## ZnSe₀.₃₇₅Te₀.₆₂₅/InP heterostructure, pseudomorphic on InP(110)
HSE06 with spin–orbit coupling results
remark: this method failed a lab check: barrier for electrons
CBO (InP relative to ZnSe₀.₃₇₅Te₀.₆₂₅): -0.642 eV

## In₀.₆₂₅Al₀.₂₅Ga₀.₁₂₅As/InAs₀.₄₃₇₅P₀.₅₆₂₅ heterostructure, pseudomorphic on InAs₀.₄₃₇₅P₀.₅₆₂₅(001)
HSE06 with spin–orbit coupling results
CBO (InAs₀.₄₃₇₅P₀.₅₆₂₅ relative to In₀.₆₂₅Al₀.₂₅Ga₀.₁₂₅As): -0.0704 eV
VBO (In₀.₆₂₅Al₀.₂₅Ga₀.₁₂₅As relative to InAs₀.₄₃₇₅P₀.₅₆₂₅): 0.113 eV
computed energy gap of In₀.₆₂₅Al₀.₂₅Ga₀.₁₂₅As: 0.834 eV
computed energy gap of InAs₀.₄₃₇₅P₀.₅₆₂₅: 0.876 eV

## In₀.₈₁₂₅Al₀.₁₈₇₅As₀.₆₂₅Sb₀.₃₇₅/Al₀.₆₂₅Ga₀.₃₇₅Sb heterostructure, pseudomorphic on AlSb(001)
HSE06 with spin–orbit coupling results
CBO (Al₀.₆₂₅Ga₀.₃₇₅Sb relative to In₀.₈₁₂₅Al₀.₁₈₇₅As₀.₆₂₅Sb₀.₃₇₅): 0.997 eV
VBO (In₀.₈₁₂₅Al₀.₁₈₇₅As₀.₆₂₅Sb₀.₃₇₅ relative to Al₀.₆₂₅Ga₀.₃₇₅Sb): -0.101 eV
computed energy gap of In₀.₈₁₂₅Al₀.₁₈₇₅As₀.₆₂₅Sb₀.₃₇₅: 0.390 eV
computed energy gap of Al₀.₆₂₅Ga₀.₃₇₅Sb: 1.29 eV

## Si/Si₀.₇₈₁₂₅Ge₀.₂₁₈₇₅ heterostructure, pseudomorphic on Ge(001)
HSE06 with spin–orbit coupling results
CBO (Si₀.₇₈₁₂₅Ge₀.₂₁₈₇₅ relative to Si): 0.181 eV
VBO (Si relative to Si₀.₇₈₁₂₅Ge₀.₂₁₈₇₅): -0.111 eV
computed energy gap of Si: 0.469 eV
computed energy gap of Si₀.₇₈₁₂₅Ge₀.₂₁₈₇₅: 0.539 eV

## LaYO3/BaZr0.75Hf0.25O3 on LaYO3(001)
a dielectric-dependent hybrid with spin–orbit coupling results
remark: this method failed a lab check: barrier for electrons
CBO (BaZr₀.₇₅Hf₀.₂₅O₃ relative to LaYO₃): -1.867 eV

## InAs0.75P0.25/In0.625Ga0.375As on InAs0.75P0.25(110)
HSE06 with spin–orbit coupling results
CBO (In₀.₆₂₅Ga₀.₃₇₅As relative to InAs₀.₇₅P₀.₂₅): -0.146 eV
VBO (InAs₀.₇₅P₀.₂₅ relative to In₀.₆₂₅Ga₀.₃₇₅As): -0.152 eV
computed energy gap of InAs₀.₇₅P₀.₂₅: 0.544 eV
computed energy gap of In₀.₆₂₅Ga₀.₃₇₅As: 0.246 eV

## Al₀.₁₂₅Ga₀.₈₇₅As/In₀.₁₂₅Ga₀.₈₇₅As₀.₆₂₅P₀.₃₇₅ heterostructure, pseudomorphic on Al₀.₁₂₅Ga₀.₈₇₅As(001)
HSE06 with spin–orbit coupling results
CBO (In₀.₁₂₅Ga₀.₈₇₅As₀.₆₂₅P₀.₃₇₅ relative to Al₀.₁₂₅Ga₀.₈₇₅As): 0.001 eV
VBO (Al₀.₁₂₅Ga₀.₈₇₅As relative to In₀.₁₂₅Ga₀.₈₇₅As₀.₆₂₅P₀.₃₇₅): 0.044 eV
computed energy gap of Al₀.₁₂₅Ga₀.₈₇₅As: 1.436 eV
computed energy gap of In₀.₁₂₅Ga₀.₈₇₅As₀.₆₂₅P₀.₃₇₅: 1.481 eV

## CdS/Hg₀.₄₃₇₅Zn₀.₅₆₂₅Se heterostructure, pseudomorphic on InP(001)
HSE06 with spin–orbit coupling results
CBO (Hg₀.₄₃₇₅Zn₀.₅₆₂₅Se relative to CdS): -0.327 eV
VBO (CdS relative to Hg₀.₄₃₇₅Zn₀.₅₆₂₅Se): -0.779 eV
computed energy gap of CdS: 2.092 eV
computed energy gap of Hg₀.₄₃₇₅Zn₀.₅₆₂₅Se: 0.986 eV

## GaAs₀.₈₇₅Sb₀.₁₂₅/GaAs heterostructure, pseudomorphic on GaAs(001)
HSE06 with spin–orbit coupling results
CBO (GaAs relative to GaAs₀.₈₇₅Sb₀.₁₂₅): 0.032 eV
VBO (GaAs₀.₈₇₅Sb₀.₁₂₅ relative to GaAs): 0.215 eV
computed energy gap of GaAs₀.₈₇₅Sb₀.₁₂₅: 1.057 eV
computed energy gap of GaAs: 1.304 eV

## GaAs/In0.1875Al0.8125As on GaAs(001)
HSE06 with spin–orbit coupling results
CBO (In₀.₁₈₇₅Al₀.₈₁₂₅As relative to GaAs): 0.140 eV
VBO (GaAs relative to In₀.₁₈₇₅Al₀.₈₁₂₅As): 0.404 eV
computed energy gap of GaAs: 1.304 eV
computed energy gap of In₀.₁₈₇₅Al₀.₈₁₂₅As: 1.848 eV

## Hg₀.₁₈₇₅Cd₀.₈₁₂₅S/Hg₀.₃₇₅Cd₀.₆₂₅S heterostructure, pseudomorphic on InP(001)
HSE06 with spin–orbit coupling results
CBO (Hg₀.₃₇₅Cd₀.₆₂₅S relative to Hg₀.₁₈₇₅Cd₀.₈₁₂₅S): -0.217 eV
VBO (Hg₀.₁₈₇₅Cd₀.₈₁₂₅S relative to Hg₀.₃₇₅Cd₀.₆₂₅S): -0.140 eV
computed energy gap of Hg₀.₁₈₇₅Cd₀.₈₁₂₅S: 1.727 eV
computed energy gap of Hg₀.₃₇₅Cd₀.₆₂₅S: 1.370 eV

## GaAs/Al₀.₈₇₅Ga₀.₁₂₅As heterostructure, pseudomorphic on GaAs(001)
HSE06 with spin–orbit coupling results
CBO (Al₀.₈₇₅Ga₀.₁₂₅As relative to GaAs): 0.152 eV
VBO (GaAs relative to Al₀.₈₇₅Ga₀.₁₂₅As): 0.508 eV
computed energy gap of GaAs: 1.30 eV
computed energy gap of Al₀.₈₇₅Ga₀.₁₂₅As: 1.96 eV

## GaSb/In₀.₆₂₅Al₀.₀₆₂₅Ga₀.₃₁₂₅As heterostructure, pseudomorphic on GaSb(001)
HSE06 with spin–orbit coupling results
CBO (In₀.₆₂₅Al₀.₀₆₂₅Ga₀.₃₁₂₅As relative to GaSb): -0.777 eV
VBO (GaSb relative to In₀.₆₂₅Al₀.₀₆₂₅Ga₀.₃₁₂₅As): 0.458 eV
computed energy gap of GaSb: 0.589 eV
computed energy gap of In₀.₆₂₅Al₀.₀₆₂₅Ga₀.₃₁₂₅As: 0.270 eV

## β-Al₀.₅Ga₁.₅O₃/β-Al₁.₂₅Ga₀.₇₅O₃ heterostructure, pseudomorphic on β-Ga₂O₃(010)
a dielectric-dependent hybrid with spin–orbit coupling results
CBO (β-Al₁.₂₅Ga₀.₇₅O₃ relative to β-Al₀.₅Ga₁.₅O₃): 0.795 eV
computed energy gap of β-Al₀.₅Ga₁.₅O₃: 5.440 eV
computed energy gap of β-Al₁.₂₅Ga₀.₇₅O₃: 6.367 eV